First-principles data

Formula  Space group  Theory  Result
beta-CsBiS2  P21/c  r2SCAN+rVV10 and r2SCAN  electron Fröhlich coupling constant 2.80; electron-polaron binding energy Eb 59 meV; Frohlich coupling strength for holes 3.91; binding energy of the hole polaron 86 meV; m* (hole polaron) 3.6 m₀
CaMg3O4  Pmmm  r2SCAN  electron Fröhlich coupling constant 2.08; electron-polaron binding energy Eb 156 meV; polaron mass for electrons 0.54 m₀; Frohlich coupling strength for holes 4.57; binding energy of the hole polaron 354 meV; m* (hole polaron) 7.8 m₀
cadmium diarsenide (CdAs2)  I4_122  r2SCAN+rVV10 and r2SCAN  electron Fröhlich coupling constant 0.414; electron-polaron binding energy Eb 5.6 meV; polaron mass for electrons 0.24 m₀; Frohlich coupling strength for holes 0.373; binding energy of the hole polaron 5.1 meV; m* (hole polaron) 0.22 m₀
SnGe4Te4Se  R3m  r2SCAN+rVV10 and r2SCAN  electron Fröhlich coupling constant 0.257; electron-polaron binding energy Eb 4.8 meV; Frohlich coupling strength for holes 0.203; binding energy of the hole polaron 3.8 meV; m* (hole polaron) 0.17 m₀; ⟨ħω_LO⟩ 19 meV
KLaS2  R-3m  r2SCAN+rVV10 and r2SCAN  electron Fröhlich coupling constant 2.34; electron-polaron binding energy Eb 85 meV; polaron mass for electrons 1.1 m₀; Frohlich coupling strength for holes 3.01; binding energy of the hole polaron 110 meV; m* (hole polaron) 2.5 m₀
Bi2ZnO4  C2/m  r2SCAN+rVV10 and r2SCAN  electron Fröhlich coupling constant 2.28; electron-polaron binding energy Eb 101 meV; polaron mass for electrons 0.83 m₀; Frohlich coupling strength for holes 3.60; binding energy of the hole polaron 162 meV; m* (hole polaron) 3.1 m₀
ZrTiO4  P1  r2SCAN  electron Fröhlich coupling constant 5.68; ⟨ħω_LO⟩ 85 meV
TiGeO4  I-4m2  r2SCAN  electron Fröhlich coupling constant 2.17; electron-polaron binding energy Eb 209 meV; polaron mass for electrons 2.4 m₀; Frohlich coupling strength for holes 2.80; binding energy of the hole polaron 274 meV; m* (hole polaron) 4.6 m₀
TlNdSe2  R-3m  r2SCAN+rVV10 and r2SCAN  electron Fröhlich coupling constant 2.17; electron-polaron binding energy Eb 44 meV; polaron mass for electrons 1.2 m₀; Frohlich coupling strength for holes 1.19; binding energy of the hole polaron 24 meV; m* (hole polaron) 0.33 m₀
disilver dimolybdate (Ag2Mo2O7)  P-1  r2SCAN  electron Fröhlich coupling constant 4.01; electron-polaron binding energy Eb 165 meV; polaron mass for electrons 6.9 m₀; Frohlich coupling strength for holes 4.45; binding energy of the hole polaron 187 meV; ⟨ħω_LO⟩ 40 meV
ScInS2  R3m  r2SCAN  electron Fröhlich coupling constant 1.48; electron-polaron binding energy Eb 37 meV; polaron mass for electrons 0.55 m₀; Frohlich coupling strength for holes 1.31; binding energy of the hole polaron 33 meV; m* (hole polaron) 0.44 m₀
Ba2Cu2HfS5  C2/m  r2SCAN  electron Fröhlich coupling constant 1.79; electron-polaron binding energy Eb 44 meV; polaron mass for electrons 0.76 m₀; Frohlich coupling strength for holes 2.02; binding energy of the hole polaron 50 meV; m* (hole polaron) 1.1 m₀
orthorhombic calcium dibromide  -  r2SCAN+rVV10 and r2SCAN  electron Fröhlich coupling constant 3.87; electron-polaron binding energy Eb 102 meV; polaron mass for electrons 2.0 m₀; Frohlich coupling strength for holes 4.62; binding energy of the hole polaron 126 meV; ⟨ħω_LO⟩ 25 meV
Sr2CaAs2  Ibam  r2SCAN+rVV10 and r2SCAN  electron Fröhlich coupling constant 1.09; electron-polaron binding energy Eb 21 meV; polaron mass for electrons 0.26 m₀; Frohlich coupling strength for holes 1.81; binding energy of the hole polaron 35 meV; m* (hole polaron) 0.82 m₀
Lu3CuO6  P-1  r2SCAN  electron Fröhlich coupling constant 2.69; electron-polaron binding energy Eb 149 meV; polaron mass for electrons 3.4 m₀; Frohlich coupling strength for holes 2.90; binding energy of the hole polaron 159 meV; ⟨ħω_LO⟩ 53 meV
SnIr2S5  P2/m  r2SCAN+rVV10 and r2SCAN  electron Fröhlich coupling constant 0.494; electron-polaron binding energy Eb 14 meV; polaron mass for electrons 1.5 m₀; ⟨ħω_LO⟩ 28 meV
corundum-type Mg4Ta2O9  P-3c1  r2SCAN  electron Fröhlich coupling constant 2.95; electron-polaron binding energy Eb 257 meV; polaron mass for electrons 2.6 m₀; ⟨ħω_LO⟩ 84 meV
Li3NbO4  I-43m  r2SCAN  electron Fröhlich coupling constant 3.75; electron-polaron binding energy Eb 323 meV; polaron mass for electrons 4.3 m₀; Frohlich coupling strength for holes 6.99; ⟨ħω_LO⟩ 82 meV
Sr2CuO2F  R-3m  r2SCAN  electron Fröhlich coupling constant 3.41; electron-polaron binding energy Eb 135 meV; polaron mass for electrons 1.9 m₀; Frohlich coupling strength for holes 15.5; ⟨ħω_LO⟩ 38 meV
BaS4O13  C2/c  r2SCAN  electron Fröhlich coupling constant 4.49; electron-polaron binding energy Eb 207 meV; polaron mass for electrons 2.6 m₀; Frohlich coupling strength for holes 22.1; ⟨ħω_LO⟩ 44 meV
CdInPSe  R3m  r2SCAN+rVV10 and r2SCAN  electron Fröhlich coupling constant 0.203; electron-polaron binding energy Eb 6.4 meV; polaron mass for electrons 0.081 m₀; Frohlich coupling strength for holes 0.485; binding energy of the hole polaron 15 meV; m* (hole polaron) 0.49 m₀
SrMg2Bi2  P-3m1  r2SCAN+rVV10 and r2SCAN  electron Fröhlich coupling constant 0.224; electron-polaron binding energy Eb 4.8 meV; polaron mass for electrons 0.073 m₀; Frohlich coupling strength for holes 0.501; binding energy of the hole polaron 11 meV; m* (hole polaron) 0.44 m₀
HfP2S6  Fdd2  r2SCAN+rVV10 and r2SCAN  electron Fröhlich coupling constant 2.01; electron-polaron binding energy Eb 72 meV; Frohlich coupling strength for holes 2.10; binding energy of the hole polaron 75 meV; ⟨ħω_LO⟩ 35 meV
Sc2Te5O13  P-1  r2SCAN+rVV10 and r2SCAN  electron Fröhlich coupling constant 3.08; electron-polaron binding energy Eb 193 meV; polaron mass for electrons 3.1 m₀; ⟨ħω_LO⟩ 60 meV